Task: estimate the PET-OMat-S (machine-learned potential) result for CrN (space group P-6m2, No. 187).
Answer: cell volume V 16.12 Å³ and number of atoms in the cell 2

Q: What does r²SCAN give for TiNi4S4 (space group I-42m, No. 121)?
A: The cell volume V is 278.9 Å³ and the number of formula units Z is 2.

Q: What does r2SCAN+SOC give for Hf3Al (space group Pm-3n)?
A: The cell volume V (Z = 2) is 163.3 Å³.

Task: estimate the r²SCAN result for Ga3Al3N5P (space group P3m1).
Answer: cell volume V (12 atoms) 146.9 Å³

Q: What does PBE give for Rb2Pd3Se4 (space group Fddd, No. 70)?
A: The cell volume V (72 atoms) is 2065 Å³ and the volume per atom is 28.67 Å³.

Q: What does PBEsol give for RaBaCu4As4 (space group Cmmm, No. 65)?
A: The cell volume V is 409.0 Å³ and the number of atoms in the cell is 20.

Q: What does r²SCAN give for TaNiSi (space group Pnma, No. 62)?
A: The cell volume V (Z = 4) is 158.9 Å³.

Q: What does PBEsol give for TaNbN2 (space group P-6m2, No. 187)?
A: The cell volume V is 42.58 Å³ and the number of atoms in the cell is 4.

Task: estimate the PBEsol result for Zr4Al2CN (space group P-31m, No. 162).
Answer: cell volume V (24 atoms) 396.7 Å³

Q: What does r²SCAN give for Sc6Fe2Hg (space group Immm, No. 71)?
A: The cell volume V (Z = 4) is 741.6 Å³.

Q: What does N12 give for CaScSn6 (space group P4/mmm)?
A: The cell volume V (Z = 1) is 194.8 Å³.

Q: What does vdW-DF-cx give for BiInTe (space group P-3m1, No. 164)?
A: The cell volume V (6 atoms) is 212.5 Å³ and the volume per atom is 35.41 Å³.

Task: estimate the r²SCAN result for ZrS (space group I41md, No. 109).
Answer: cell volume V (Z = 4) 143.1 Å³ and volume per atom 17.88 Å³

Q: What does GFN1-xTB (tight binding) give for Ga4AlP2As3 (space group Cm, No. 8)?
A: The cell volume V is 458.7 Å³ and the number of formula units Z is 2.

Q: What does r²SCAN give for LaSc2Ir2 (space group I4/mmm)?
A: The cell volume V is 220.2 Å³ and the number of atoms in the cell is 10.

Task: estimate the r2SCAN+rVV10 result for CuMnVSe4 (space group P4122).
Answer: cell volume V 555.2 Å³, number of formula units Z 4 and volume per atom 19.83 Å³

Task: estimate the r2SCAN+rVV10 result for Nb3RuMo4 (space group P4/mmm, No. 123).
Answer: cell volume V 128.9 Å³ and number of atoms in the cell 8

Q: What does HSE06 give for KTe (space group Pbam)?
A: The cell volume V (8 atoms) is 293.2 Å³ and the volume per atom is 36.66 Å³.

Q: What does r2SCAN+rVV10 give for scheelite-type LuVO4?
A: The cell volume V (24 atoms) is 268.8 Å³.

Q: What does PBEsol give for Ge4SSeTe2 (space group R3m, No. 160)?
A: The cell volume V (hexagonal axes) is 559.0 Å³, the number of formula units Z is 3 and the volume per atom is 23.29 Å³.

Q: What does rSCAN give for GeSi3O8 (space group C2/m)?
A: The cell volume V is 195.1 Å³ and the number of atoms in the cell is 24.

Task: estimate the PBE result for AuCu3-type LaPd3.
Answer: cell volume V (Z = 1) 75.71 Å³

Q: What does PBE+U give for Gd3Al2P4 (space group C2/c, No. 15)?
A: The cell volume V is 771.1 Å³ and the number of formula units Z is 4.

Task: estimate the PBE result for Sr2ZrTiO6 (space group P4/mmm, No. 123).
Answer: cell volume V 134.6 Å³ and number of formula units Z 1